Ta4NbMo2 (Cmmm); DFT-HSE06; volume of the unit cell: 247.8 Å³; number of formula units Z: 2
tetragonal Co2AuIn (No. 123); DFT-PBEsol; cell volume (4 atoms): 56.53 Å³; volume per atom: 14.13 Å³
Sr2IrRhIn4 (Amm2); r²SCAN+rVV10; volume of the conventional unit cell (Z = 2): 379.6 Å³
trigonal PtTi2S3Se3 (No. 156); r²SCAN+rVV10; volume of the unit cell: 187.1 Å³; number of atoms in the cell: 9; volume per atom: 20.79 Å³